Computed values

At the DFT (r2SCAN) level, BaAu2InGe (space group P4/nmm, no. 129) shows a plasma frequency of 4.58 eV, a rms Fermi velocity of 6.48 ×10⁵ m/s, a resistivity times mean free path of 16.3 ×10⁻¹⁶ Ω m², a lowest plasma frequency of 4.09 eV, a highest plasma frequency of 4.81 eV and a resistivity times mean free path along best axis of 14.2 ×10⁻¹⁶ Ω m².
At the DFT (r2SCAN) level, Y2RhPtGa4 (space group Amm2, no. 38) shows a plasma frequency of 4.40 eV, a rms Fermi velocity of 5.22 ×10⁵ m/s, a resistivity times mean free path of 14.3 ×10⁻¹⁶ Ω m², a lowest plasma frequency of 3.66 eV, a highest plasma frequency of 5.11 eV and a resistivity times mean free path along best axis of 10.7 ×10⁻¹⁶ Ω m².
According to DFT (r2SCAN), NiSiAsP2 (space group Cm, no. 8) has a plasma frequency of 4.24 eV, a rms Fermi velocity of 6.05 ×10⁵ m/s, a resistivity times mean free path of 17.7 ×10⁻¹⁶ Ω m², a lowest plasma frequency of 3.84 eV, a highest plasma frequency of 4.88 eV and a resistivity times mean free path along best axis of 13.5 ×10⁻¹⁶ Ω m².
According to DFT (r2SCAN), Hf2Ni9Al (space group P4/mmm, no. 123) has a plasma frequency of 2.42 eV, a rms Fermi velocity of 2.61 ×10⁵ m/s, a resistivity times mean free path of 32.7 ×10⁻¹⁶ Ω m², a lowest plasma frequency of 2.17 eV, a highest plasma frequency of 2.53 eV and a resistivity times mean free path along best axis of 29.2 ×10⁻¹⁶ Ω m².